Simulation summary

r²SCAN+rVV10 shifted to the HSE06 gap run on NiCs2Te2 in Immm finished: refractive index at 589 nm for light polarized along a = 3.13, refractive index along the b axis at 589 nm = 2.55, nc(589 nm) = 2.21
r2SCAN run on CuRhNi3 in P21/m finished: magnetic moment on the rhodium atom = 0.86 μ_B
r²SCAN with HSE06 band edges run on PoO2 in Fm-3m, interstitial O, in the growth that favours it most (remark: further charges may be stable) finished: energy of formation for net charge 0 with the electron chemical potential at the VBM = 2.47 eV, energy of formation for net charge -1 with the electron chemical potential at the VBM = 3.55 eV, energy of formation for net charge -2 with the electron chemical potential at the VBM = 3.89 eV
r²SCAN+U run on CoCuTeO6 in Pc finished: average QTAIM charge of Cu = 1.54 e, average QTAIM charge of Co = 1.65 e, average QTAIM charge of Te = 3.44 e, average QTAIM charge of O = -1.10 e
HSE06+SOC run on AlxGa1−xN (x = 0.25)/InxGa1−xN (x = 0.0625) heterojunction, coherently strained to (10−10)-oriented ZnO (remark: this method failed a lab check: barrier for holes) finished: hole barrier from the first layer into the second layer = -0.170 eV
PBEsol+DMFT at 600 K with a fixed double counting run on Ni2N (dinickel nitride) in P4/mmm, double counting: fixed, bands: pbesol, kelvin: 600 finished: DMFT magnetic-ion character of the band-edge states (lesser of the two edge values, 0 if there is no gap or a broad band defines it) = 0.00 %
r²SCAN+rVV10 run on CuO2F in C2221 finished: per-atom electron population of the occupied Cu(3d) states = 9.2, DOS-weighted average of E − EF over occupied Cu 3d states = -2.55 eV, per-atom electron population of the occupied O(2p) states = 4.1, DOS-weighted average of E − EF over occupied O 2p states = -5.44 eV, per-atom electron population of the occupied F(2p) states = 5.7, DOS-weighted average of E − EF over occupied F 2p states = -4.50 eV
rev-vdW-DF2 run on Y2H2BrI3 in P3m1, neutral Y vacancy (site 1 of 2), 32-atom cell (remark: doubtful: the moment doesn't fit the electron count, so bands are partly filled on this k-mesh) finished: net spin magnetisation per cell = 2.373 μ_B, maximum atom-resolved spin moment = 0.175 μ_B
r2SCAN run on Zr4InSnN2 in P-6m2 finished: unscreened Drude plasma frequency ħω_p = 4.22 eV, lowest bare plasma energy over all polarisations = 2.60 eV, lowest plasmon excitation energy = 14.50 eV, solar absorptivity of the opaque material = 42 %, VLT (10 nm film) = 22 %, energy width ΔE of the hyperbolic window = 0.00 eV
r2SCAN run on Ti2CrCoIr2Ga2 in P-4m2 finished: (ρλ)_max (worst transport axis) = 105 ×10⁻¹⁶ Ω m², transport spin polarisation = -90 %
r2SCAN run on Ni5Mg7La in Imm2 finished: plasma frequency = 2.92 eV, rms Fermi velocity ⟨v_F²⟩^(1/2) = 3.40 ×10⁵ m/s, figure of merit ρ0λ = 21.0 ×10⁻¹⁶ Ω m², minimum plasma energy ħω_p = 2.12 eV, plasma frequency along the direction where it is highest = 3.59 eV, resistivity–mean free path product along the best axis = 14.5 ×10⁻¹⁶ Ω m²
r2SCAN run on Ga5CuO8 in F-43m, at 600 K finished: upper cut-off frequency enclosing 50% of the integrated spectral thermal conductivity κ(ω) = 59 cm⁻¹, upper cut-off frequency enclosing 90% of the integrated spectral thermal conductivity κ(ω) = 353 cm⁻¹
r2SCAN run on Zn2Ru2LaB in P4/mmm finished: computed electronic band gap = 0.00 eV
PBEsol run on YPtGe in P63mc finished: crystallographic density Dx = 10.25 g/cm³, mean distance to the closest neighbouring atom = 2.683 Å, lattice parameter along the a axis = 4.355 Å, length of lattice vector c = 7.036 Å, mean distance between the platinum site and the 3 closest atoms = 2.523 Å
r²SCAN+U run on PaCo3Na4O8 in C2/m finished: dNN(Co–O) = 1.90 Å, dNN(Pa–O) = 2.17 Å, dNN(Na–O) = 2.34 Å
r2SCAN run on NiZrHf in Cm finished: (ρλ)_max (worst transport axis) = 22.3 ×10⁻¹⁶ Ω m²